Calculated properties

- orthorhombic YNiSn in Pnma: r2SCAN meta-GGA elastic constant C44 54.3 GPa, elastic constant C55 53.2 GPa, elastic constant C66 52.1 GPa
- triclinic C24H20Br2N2O4 in P-1: r²SCAN+rVV10 principal EFG component V_zz at the N site 11.9 ×10²¹ V/m², EFG asymmetry parameter η at the N site 0.67, magnitude of the N quadrupole coupling constant 5.87 MHz, max. NQR freq. (N) 5.38 MHz, principal EFG component V_zz at the Br site 73.0 ×10²¹ V/m², EFG asymmetry parameter η at the Br site 0.08